compound	symmetry	theory	result
Ta2Ru2SbAs	Pm	r²SCAN	C11 307 GPa; C12 143 GPa; C13 143 GPa; C22 302 GPa; C23 149 GPa; C33 301 GPa
ScMnGa2	Cmcm	r²SCAN	C44 74.5 GPa; C55 91.7 GPa; C66 46.2 GPa